Within r2SCAN+rVV10, CH6ClN2NaO2 (Pmn21) is found to have a barrier height for polarisation switching, upper bound of 144 meV/atom, an upper limit on the depth of the polar energy well of 144 meV/atom, an upper bound on the theoretical polarization switching field of 277 MV/cm and an energy of the nonpolar reference structure relative to the polar phase of 144 meV/atom.
Within r²SCAN, Mg3O7Ti2 (Cmc21) is found to have a barrier height for polarisation switching, upper bound of 73.2 meV/atom, an upper limit on the depth of the polar energy well of 53.6 meV/atom, an upper bound on the theoretical polarization switching field of 48.1 MV/cm and an energy of the nonpolar reference structure relative to the polar phase of 73.2 meV/atom.
Within r²SCAN, MnOSSr (Cmc21) is found to have a barrier height for polarisation switching, upper bound of 139 meV/atom, an upper limit on the depth of the polar energy well of 116 meV/atom, an upper bound on the theoretical polarization switching field of 44.0 MV/cm and an energy of the nonpolar reference structure relative to the polar phase of 139 meV/atom.
Within r²SCAN, GdY15O24 (C2) is found to have a barrier height for polarisation switching, upper bound of 163 meV/atom, an upper limit on the depth of the polar energy well of 124 meV/atom, an upper bound on the theoretical polarization switching field of 104 MV/cm and an energy of the nonpolar reference structure relative to the polar phase of 124 meV/atom.
Bi2O11Sr6 (P1) was studied in r²SCAN, where its barrier height for polarisation switching, upper bound equals 73.3 meV/atom, its upper limit on the depth of the polar energy well equals 33.7 meV/atom, its upper bound on the theoretical polarization switching field equals 290 MV/cm and its energy of the nonpolar reference structure relative to the polar phase equals 70.0 meV/atom.
Within r²SCAN, BBaF5 (Pmn21) is found to have a barrier height for polarisation switching, upper bound of 196 meV/atom, an upper limit on the depth of the polar energy well of 196 meV/atom, an upper bound on the theoretical polarization switching field of 126 MV/cm and an energy of the nonpolar reference structure relative to the polar phase of 196 meV/atom.